TaCl3 (C2/m)
functional: optB86b-vdW
spin moment at the Ta site: 0.00 Bohr magnetons